DFT results

r2SCAN+rVV10 run on C28H22Ag2Cl2O8 (P-1, triclinic) finished: elastic constant (C44) = 6.0 GPa, elastic constant (C55) = 5.9 GPa, elastic constant (C66) = 8.5 GPa, elastic constant (C14) = -0.8 GPa, elastic constant (C15) = 1.5 GPa, elastic constant (C16) = -2.3 GPa